C2H6Zn [P21/c], at 4 GPa by r²SCAN+D4 → electron effective mass 0.86 m_e
Sr4FeRuO8 [Cmmm, no. 65] by r²SCAN+U → shear modulus 71.8 GPa, Young's modulus 182 GPa, Poisson ratio 0.27, density 5.49 g/cm³, hydrostatic bulk modulus 131 GPa, universal anisotropy index 0.04
ordered Cs0.75Rb1.25S [Pm, no. 6] by HISS+SOC → calculated smallest direct gap 3.334 eV
Mo4W3Al [Pmmm] by r²SCAN+SOC → density of states within about 0.2 eV of the Fermi level 0.736 states/eV per atom
CrAs [P6_3/mmc, no. 194] by DFT (r2SCAN) (remark: metallic, and in good metals electrons carry most of the heat) → electronic thermal conductivity by Wiedemann Franz at 300 K (PBEsol) 13 W/(m K), bulk over shear modulus 1.53, longitudinal sound speed 5.53 km/s, transverse sound speed 3.27 km/s, mean sound speed 3.63 km/s, Debye temperature 422 K, minimum lattice thermal conductivity 1.0 W/(m K)
FeMn4In5 [P4/mmm, no. 123] by DFT-PBEsol → volume 16 Å³/atom
Zn4Si2O7(OH)2·H2O [Imm2, no. 44], holes by r²SCAN+SOC → Seebeck coefficient at 900 K (doping 1e+18 per cm³) 841 μV/K, Seebeck coefficient at 900 K (doping 1e+19 per cm³) 643 μV/K, Seebeck coefficient at 900 K (doping 1e+20 per cm³) 444 μV/K, Seebeck coefficient at 900 K (doping 1e+21 per cm³) 246 μV/K
CuTi2O5 [C2/c] by r²SCAN+U → shear modulus 68 GPa, Young's modulus 180 GPa
BaSe2 [C2/c], P on Se's site, in the growth that favours it most by r²SCAN+rVV10 with HSE06 band edges → formation energy with Fermi level at valence band top (charge +1) 2.08 eV, formation energy with Fermi level at valence band top (charge 0) 2.21 eV, formation energy with Fermi level at valence band top (charge -1) 3.44 eV
gamma-Ni2SiO4, (110)-plane biaxial strain: -1.6% by DFT-PBEsol → lowest optical phonon at the zone centre (negative if imaginary) 159.4 cm⁻¹
ordered Sr0.5Ca0.5F2 [P4/mmm, no. 123] by DFT (r2SCAN) → electron density of states mass 0.59 m_e, effective density of conduction states at 300 K 1.1e+19 per cm³, distance to the next conduction band 1.18 eV, hole mass 3.0 m_e, hole density of states mass 5.4 m_e, effective density of valence states at 300 K 3.1e+20 per cm³
SnBiAsS [Pmm2, no. 25] by r²SCAN+rVV10 → states at the Fermi level 0.063 per eV per atom